Within r²SCAN, NbGeO₄ (space group Cmmm) is found to have a unit cell volume of 126.7 Å³, a number of formula units Z of 2 and a volume per atom of 10.55 Å³.
A15 Ti₃Pt was studied in PBEsol, where its unit cell volume equals 123.3 Å³, its number of formula units Z equals 2 and its volume per atom equals 15.41 Å³.
L12 MnZn3 (space group Pm-3m) was studied in r²SCAN, where its unit cell volume equals 55.28 Å³ and its number of formula units Z equals 1.
Zr₂NbMo₃ (space group R3̄m) was studied in LDA, where its unit cell volume (hexagonal axes, 18 atoms) equals 323.0 Å³.
Within r²SCAN, SiSe2 (space group Ibam) is found to have a unit cell volume (36 atoms) of 1066 Å³.
RbMn₂Se₄ (space group P2/m) was studied in r²SCAN, where its unit cell volume equals 193.9 Å³ and its number of formula units Z equals 1.
Within PET-OMAD-S (machine-learned potential), TiMoCo (space group Ima2) is found to have a unit cell volume of 164.3 Å³ and a number of atoms in the cell of 12.
Within rev-vdW-DF2, TaNb2Mo5 (space group I4/mmm) is found to have a unit cell volume (16 atoms) of 264.0 Å³.
Within r²SCAN, Ti₂NiIr (space group Fm3̄m) is found to have a unit cell volume (16 atoms) of 226.9 Å³.
Within r²SCAN, MgAg₂SnSe₄ (space group I4̄2m) is found to have a unit cell volume (Z = 2) of 438.7 Å³.
Within PBEsol, Cr3Si-type Nb₃Si is found to have a unit cell volume (8 atoms) of 129.2 Å³ and a volume per atom of 16.14 Å³.
B2 CoAl (space group Pm-3m) was studied in vdW-DF, where its unit cell volume (2 atoms) equals 24.15 Å³.
MgAg₆Ga₄ (space group P6̄m2) was studied in r²SCAN, where its unit cell volume equals 193.6 Å³ and its number of atoms in the cell equals 11.
CuHg₂AlSe₄ (space group I4̄2m) was studied in r²SCAN+rVV10, where its unit cell volume equals 398.7 Å³ and its number of atoms in the cell equals 16.
Ca₅Pb₄Al (space group P4/mmm) was studied in r²SCAN-L, where its unit cell volume (Z = 1) equals 288.3 Å³ and its volume per atom equals 28.83 Å³.
Within r²SCAN+rVV10, TaRhSi (space group Pnma) is found to have a unit cell volume (12 atoms) of 172.7 Å³.
Hf₄CN₃ (space group R3̄m) was studied in PBEsol, where its unit cell volume (hexagonal axes, Z = 3) equals 279.1 Å³.
Within PBE+D3(BJ), 4Hc-tantalum diselenide is found to have a unit cell volume (Z = 4) of 252.5 Å³ and a volume per atom of 21.04 Å³.
Ga₈N₇Sb (space group I4̄2m) was studied in PET-OMat-S (machine-learned potential), where its unit cell volume (32 atoms) equals 432.1 Å³ and its volume per atom equals 13.50 Å³.
Within PBE, PbSnSSe (space group R3m) is found to have a unit cell volume (hexagonal axes) of 329.6 Å³, a number of formula units Z of 3 and a volume per atom of 27.47 Å³.
Within r²SCAN, TiAgAl₅ (space group Cm) is found to have a unit cell volume of 229.4 Å³ and a number of atoms in the cell of 14.
Within r²SCAN+rVV10, ordered Ta₀.₅Nb₀.₅Te₂ (space group P2/m) is found to have a unit cell volume (6 atoms) of 163.7 Å³ and a volume per atom of 27.28 Å³.
Within PBEsol, BaHf2N3 (space group P-3m1) is found to have a unit cell volume (Z = 1) of 83.10 Å³ and a volume per atom of 13.85 Å³.
Within r²SCAN, AcTiGe₃ (space group P6₃/mmc) is found to have a unit cell volume (Z = 2) of 214.7 Å³.